DFT results

When Zn3Ga2Al3 in Immm is calculated with r²SCAN, the number of 3p electrons per aluminum atom in filled states is 2.5 and the centroid of the occupied Al 3p PDOS (EF = 0) is -4.52 eV. When a substitutional S impurity at the F site (S_{F}) in scheelite-type SrZnF4 is calculated with HSE06 (remark: further charges may be stable), the (+1/+3) level relative to the valence band maximum is 2.91 eV, the (+1/+3) level's depth below the conduction band minimum is 4.69 eV, the (0/+1) level relative to the valence band maximum is 3.43 eV, the (0/+1) level's depth below the conduction band minimum is 4.17 eV, the (-1/0) level relative to the valence band maximum is 3.76 eV and the (-1/0) level's depth below the conduction band minimum is 3.84 eV. We ran r2SCAN+U+rVV10 on trigonal Ti3SBr4Cl3 in P3, trigonal and found that its effective DOS Nv (T = 300 K) is 6.7e+20 per cm³, its splitting between the top valence band and the next same-spin band is 0.03 eV and its depth of the opposite-spin valence-band top below the VBM is 1.10 eV. When monoclinic C14H24Si2 in C2/m, monoclinic is calculated with r2SCAN+rVV10, the distance to the convex hull is 114 meV atom⁻¹, the cohesive energy per atom is 4.45 eV/atom and the volumetric mass density is 1.09 g/cm³. When orthorhombic AlGaN2(100) [wurtzite (11-20)] covered by cubic K3AuO(110), coincidence cell 2 is calculated with r2SCAN+rVV10 with HSE06 band edges, the valence band offset ΔEv (positive if lower in AlGaN2) is 0.611 eV and the conduction band offset ΔEc (positive if lower in AlGaN2) is -2.37 eV. When mobile holes (h⁺) in monoclinic Cu2HgGeTe2Se2 in C2, monoclinic is calculated with r2SCAN+SOC (remark: The undoped crystal's own electrons and holes change the coefficient by 10 μV/K or more up to 10¹⁹ per cm³ at 300 K, up to 10²⁰ at 600 K and up to 10²⁰ at 900 K, and the second set's often at heavier doping and lower temperature too. Those values, of which some even have their sign reversed, hang on the overlap, and on giving electrons and holes the same relaxation time. r2SCAN can close a real gap. HSE06 gives these bands a gap of 0.34 eV), the S at carrier concentration 1e+18 cm⁻³ and T = 300 K is -51 μV K⁻¹, the S at carrier concentration 1e+19 cm⁻³ and T = 300 K is 18 μV K⁻¹, the S at carrier concentration 1e+20 cm⁻³ and T = 300 K is 96 μV K⁻¹ and the S at carrier concentration 1e+21 cm⁻³ and T = 300 K is 47 μV K⁻¹. When Co2HfIn in Fm-3m is calculated with r2SCAN+SOC, the orbital magnetic moment of cobalt with spins along c is 0.065 Bohr magnetons and the orbital moment μL of Co for spins parallel to the a axis is 0.065 Bohr magnetons. We ran r²SCAN on Mg5Zn11O(OH)15F15 in P1 and found that its self-trapping energy EST of a hole is 1.22 eV and its ε_STH − ε_VBM is 2.33 eV. When a-Al0.85La0.1Ba0.05O1.475 is calculated with r2SCAN+rVV10 (remark: a learned potential made the glass), the gravimetric density is 3.730 g/cm³, the tensile modulus is 128.056 GPa, the avg. CN of cations is 4.921, the mean nearest-neighbour bond distance is 1.996 angstrom and the formation energy E_f is -3.298 eV/atom. When orthorhombic ScHf3Ni2 in Pmc21, orthorhombic is calculated with r²SCAN, the imaginary dielectric function ε2 (interband only) at 3 eV is 16 and the imaginary dielectric function ε2 (interband only) at 5 eV is 9.2. We ran r2SCAN with HSE06 band edges on a substitutional Al impurity at the Ge site (Al_{Ge}) in kesterite Ag2ZnGeS4 and found that its (-1/0) level relative to the valence band maximum is 0.12 eV and its (-1/0) level's depth below the conduction band minimum is 2.04 eV. When rhombohedral SnGe4Se4Te in R3m, rhombohedral ((0001)-plane biaxial strain: -0.75%) is calculated with PBEsol, the energy relative to the unstrained structure is 0.824 meV atom⁻¹ and the average of the two in-plane principal stresses (tension taken as positive) is -0.746 GPa.